Bi₃Cr₂FeO₁₂ (C2/c) / r2SCAN+U / mean electron mass 4.10 m_e